Calculated properties

trigonal ordered AlP0.5As0.5 (#156), on the lattice of Ga2PAs by PET-OMat-S (machine-learned potential) (remark: without LO-TO splitting) → top zone-centre optical mode 447 cm-1
Rb2PtF4Cl2 (I4/mmm) by PET-MAD-S 1.6 (machine-learned potential) (remark: without LO-TO splitting) → top zone-centre optical mode 560 cm-1
tetragonal CdFe2Y3 (#123), on the lattice of Y3Fe2Zn by GGA-PBEsol (remark: without LO-TO splitting) → top zone-centre optical mode 197 cm-1
Zr2SSeTe2 (P3m1), -2% biaxial strain in the (0001) plane by rVV10 (remark: without LO-TO splitting) → top zone-centre optical mode 290 cm-1
tetragonal TiCdCu2S4 (#121) by PET-MAD-S 1.6 (machine-learned potential) (remark: without LO-TO splitting) → top zone-centre optical mode 399 cm-1
CrB-type vanadium monoboride, +2.4% biaxial strain in the (100) plane by HSE (remark: without LO-TO splitting) → top zone-centre optical mode 721 cm-1
trigonal CaBa2Sb2 (#164) by PET-OMat-S (machine-learned potential) (remark: without LO-TO splitting) → top zone-centre optical mode 126 cm-1
cubic IrVSi (#216) by PET-OMat-S (machine-learned potential) (remark: without LO-TO splitting) → top zone-centre optical mode 310 cm-1